Within r²SCAN+D4, TaI₄Br in #12 is found to have a ρ of 5.45 g/cc and an energy relative to competing phases of 11 meV per atom. Li₄Ba₃Bi₂As₂ in #71 was studied in r²SCAN+rVV10, where its ρ equals 5.68 g/cc, its energy relative to competing phases equals 6 meV per atom, its cohesive energy equals 3.25 eV atom⁻¹ and its density of states at the Fermi energy equals 0.07 per eV per atom. YbVO₄ in #125 was studied in r2SCAN meta-GGA, where its ρ equals 7.08 g/cc, its energy relative to competing phases equals 55 meV per atom and its cohesive energy equals 6.02 eV atom⁻¹. KInTe₂ in #140 was studied in r2SCAN meta-GGA, where its ρ equals 4.82 g/cc, its energy relative to competing phases equals -77 meV per atom and its cohesive energy equals 2.84 eV atom⁻¹. Fe5Co8Ge3 in Pm-3m was studied in r2SCAN meta-GGA, where its ρ equals 8.67 g/cc, its energy relative to competing phases equals 5 meV per atom, its cohesive energy equals 4.75 eV atom⁻¹ and its density of states at the Fermi energy equals 0.19 per eV per atom. Within r2SCAN meta-GGA, Mg(ClO4)2 in C2/m is found to have a ρ of 2.43 g/cc, an energy relative to competing phases of 86 meV per atom and a cohesive energy of 2.98 eV atom⁻¹. In experiments on Mg(ClO4)2 (P21/c), the density is 2.6 g/cm³ (given as specific gravity). VMnCo₂ in #225 was studied in r2SCAN meta-GGA, where its ρ equals 7.82 g/cc, its cohesive energy equals 4.55 eV atom⁻¹ and its density of states at the Fermi energy equals 0.656 per eV per atom. NiO(OH) in #15 was studied in r²SCAN+U, where its ρ equals 4.50 g/cc and its energy relative to competing phases equals 18 meV per atom. Experiment gives NiO(OH) (β) a density of 4.62 g/cm³ (powder, X-ray diffraction). Th₂GeO₆ in #142 was studied in r2SCAN meta-GGA, where its ρ equals 8.74 g/cc, its energy relative to competing phases equals 21 meV per atom and its cohesive energy equals 7.03 eV atom⁻¹. Ag₂MoO₄ in #227 was studied in r2SCAN meta-GGA, where its ρ equals 6.21 g/cc, its energy relative to competing phases equals -25 meV per atom and its cohesive energy equals 4.56 eV atom⁻¹. When Ag2MoO4 (Fd-3m) is measured, the density is 6.18 g/cm³ (cubic, 298 K). Zr₂Fe₁₂Si₅ in #5 was studied in r2SCAN meta-GGA, where its ρ equals 6.80 g/cc, its energy relative to competing phases equals 81 meV per atom, its cohesive energy equals 5.05 eV atom⁻¹ and its density of states at the Fermi energy equals 0.60 per eV per atom. Mg₂NiRh in #225 was studied in r2SCAN meta-GGA, where its ρ equals 6.15 g/cc, its energy relative to competing phases equals 18 meV per atom, its cohesive energy equals 3.70 eV atom⁻¹ and its density of states at the Fermi energy equals 0.43 per eV per atom. Within r²SCAN+rVV10, TlCl₃ in #12 is found to have a ρ of 4.66 g/cc and a cohesive energy of 2.51 eV atom⁻¹. In the lab, it shows a density of 4.7 g/cm³ (monoclinic) and a cohesive energy of 2.23 eV per atom (heats of formation). Li2CdSi in P63/mmc was studied in r2SCAN meta-GGA, where its ρ equals 3.60 g/cc, its cohesive energy equals 2.47 eV atom⁻¹ and its density of states at the Fermi energy equals 0.082 per eV per atom. Cs₂SbBr₆ in #225 was studied in r2SCAN meta-GGA, where its ρ equals 4.35 g/cc, its energy relative to competing phases equals -21 meV per atom, its cohesive energy equals 2.64 eV atom⁻¹ and its density of states at the Fermi energy equals 0.45 per eV per atom. Within r2SCAN meta-GGA, FeCo2Be in P4/mmm is found to have a ρ of 7.54 g/cc, an energy relative to competing phases of 33 meV per atom, a cohesive energy of 4.65 eV atom⁻¹ and a density of states at the Fermi energy of 0.32 per eV per atom. Within r2SCAN meta-GGA, Zn₂P₂Se₆ in #148 is found to have a ρ of 4.61 g/cc, an energy relative to competing phases of 2 meV per atom and a cohesive energy of 2.87 eV atom⁻¹. Within r2SCAN meta-GGA, Pt7ZnSi in Amm2 is found to have a ρ of 17.76 g/cc, a cohesive energy of 5.52 eV atom⁻¹ and a density of states at the Fermi energy of 0.63 per eV per atom. Ba(OH)₂ in #9 was studied in r²SCAN+rVV10, where its ρ equals 4.73 g/cc, its energy relative to competing phases equals 22 meV per atom and its cohesive energy equals 4.48 eV atom⁻¹. As measured, Ba(OH)2 (phase not stated) has a density of 4.495 g/cm³ (293 K). W2Fe3Co in P63/mmc was studied in DFT (PBEsol), where its ρ equals 13.97 g/cc and its density of states at the Fermi energy equals 0.71 per eV per atom. Within r2SCAN meta-GGA, NaAgHfF₆ in #174 is found to have a ρ of 6.59 g/cc and a cohesive energy of 4.94 eV atom⁻¹. LiNi₃O₄ in #98 was studied in HSE06 hybrid DFT, where its ρ equals 5.87 g/cc. V2O2N in Cc was studied in r2SCAN meta-GGA, where its ρ equals 5.02 g/cc, its cohesive energy equals 6.02 eV atom⁻¹ and its density of states at the Fermi energy equals 0.303 per eV per atom. NaTa₂S₄ in #25 was studied in r2SCAN meta-GGA, where its ρ equals 5.97 g/cc, its cohesive energy equals 5.49 eV atom⁻¹ and its density of states at the Fermi energy equals 0.34 per eV per atom.